Simulation summary

Compound, Space group, Theory, Result
cubic SrTiO₃, -, AM05, volume of the conventional unit cell 59.36 Å³; number of atoms in the cell 5
hcp Ti, -, PET-OMAD-S (machine-learned potential), volume of the conventional unit cell (2 atoms) 33.42 Å³
tetragonal TaNb₄Ru₅, #83, DFT-PBEsol, volume of the conventional unit cell 155.4 Å³; number of formula units Z 1
monoclinic V₅Mo₇, #12, DFT-r2SCAN, volume of the conventional unit cell (24 atoms) 349.4 Å³; volume per atom 14.56 Å³
tetragonal Sc₃Pt₂Mg, #123, DFT-HSE06, volume of the conventional unit cell 115.9 Å³; number of formula units Z 1
La3Zn2Ga, P4/mmm, BLYP, volume of the conventional unit cell (Z = 1) 170.4 Å³
tetragonal Mo₃Si₄, #139, DFT-r2SCAN, volume of the conventional unit cell 191.5 Å³; number of formula units Z 2
monoclinic Ba₂Ca₂Au₄As₃P, #8, DFT-HSE06, volume of the conventional unit cell 584.5 Å³; number of formula units Z 2
Zn2SeTe, Pm, PET-OMat-S (machine-learned potential), volume of the conventional unit cell 106.2 Å³; number of formula units Z 1; volume per atom 26.55 Å³
tetragonal BaAl₂ZrO₆, #123, DFT-r2SCAN, volume of the conventional unit cell 104.6 Å³; number of formula units Z 1
rhombohedral Ag₃CuI₄, #166, DFT-PBE, volume of the conventional unit cell (hexagonal axes) 666.3 Å³; number of atoms in the cell 24; volume per atom 27.76 Å³
rhombohedral LiCaAl(OH)₆, #146, r²SCAN+rVV10, volume of the conventional unit cell (hexagonal axes) 356.8 Å³; number of formula units Z 3